DFT results

Q: What does PET-OMat-S (machine-learned potential) give for Hf5N5O2 (C2/m)?
A: The unit cell volume is 280.1 Å³ and the number of atoms in the cell is 24.

Task: estimate the DFT-LDA result for CsRb2MgBr5 (cesium rubidium magnesium bromide) (No. 71).
Answer: unit cell volume 620.7 Å³ and number of atoms in the cell 18

Task: estimate the r2SCAN meta-GGA result for intermetallic Mg3Rh13 (No. 38).
Answer: unit cell volume (32 atoms) 453.4 Å³ and volume per atom 14.17 Å³

Q: What does r²SCAN+rVV10 give for niobium oxytrichloride (No. 113)?
A: The unit cell volume is 455.8 Å³ and the number of atoms in the cell is 20.

Task: estimate the DFT (PBEsol) result for intermetallic V7Fe6 (No. 166).
Answer: unit cell volume (hexagonal axes) 456.2 Å³, number of formula units Z 3 and volume per atom 11.70 Å³

Q: What does SG4 give for ordered InAs0.75Sb0.25 (No. 156)?
A: The unit cell volume is 237.5 Å³, the number of atoms in the cell is 8 and the volume per atom is 29.68 Å³.

Q: What does r²SCAN+D3(BJ) give for Sr2CaI6 (strontium calcium iodide) (No. 12)?
A: The unit cell volume is 796.0 Å³ and the number of atoms in the cell is 18.

Task: estimate the DFT (PBEsol) result for ordered YSc0.5Ga0.5N2 (No. 160).
Answer: unit cell volume (hexagonal axes) 294.2 Å³ and number of atoms in the cell 24

Q: What does HSE06 hybrid DFT give for basic lead chromate (No. 12)?
A: The unit cell volume is 535.7 Å³ and the number of atoms in the cell is 32.

Q: What does r2SCAN meta-GGA give for NiPdSi (P4/nmm)?
A: The unit cell volume (Z = 2) is 75.42 Å³.

Task: estimate the r2SCAN meta-GGA result for intermetallic CrCo2Ni (No. 123).
Answer: unit cell volume (4 atoms) 44.44 Å³

Q: What does r2SCAN meta-GGA give for intermetallic Ti2Mo6Al (No. 12)?
A: The unit cell volume (18 atoms) is 281.2 Å³.